Computed values

formula & symmetry & case & functional & remark & magnetic moment per atom [μ_B/atom] \\
\hline
TmTe3 & Cmcm & - & PBE & 4f moments left out & 0.00 \\
Na2Sn3 & P21/m & - & r2SCAN & - & 0.00 \\
FeCoB2(100) & Pmn2_1 & 7.5 Å thick & PBEsol & - & 0.28 \\
YbLu2O4 & Cmcm & - & r2SCAN & - & 0.00 \\
BiTaO3S & Cmcm & - & r2SCAN & - & 0.00 \\
RbNbO3 & P4mm & - & r2SCAN+rVV10 & - & 0.00 \\
FeGa2 & P4_2/mmc & - & r2SCAN & - & 0.03 \\
Y2CF2 & P-3m1 & - & PBE & - & 0.00 \\
Ni3Al2F15 & Cm & - & r2SCAN+U & the magnetic order is undecided & 0.05 \\
Cs2CrO3 & Cmcm & - & r2SCAN & - & 0.00 \\
CuPN2 & I-42d & - & HSE06 & - & 0.00 \\
(C3N3Cl3)(CCl4) & R3m & - & r2SCAN+D4 & - & 0.00 \\
Ba6Bi5Sb4 & Immm & - & r2SCAN+rVV10 & - & 0.00 \\
GdRhBiH2 & P6_3/mmc & - & r2SCAN & - & 0.00 \\
RbLa2CuS6 & C2/m & - & r2SCAN+rVV10 & - & 0.00 \\
ZrICl2 & Amm2 & - & r2SCAN+rVV10 & - & 0.00 \\